DFT results

Task: estimate the HISS result for BaNiS<sub>3</sub> in P6<sub>3</sub>/mmc.
Answer: volume of the conventional unit cell 214.7 Å³, number of atoms in the cell 10 and volume per atom 21.47 Å³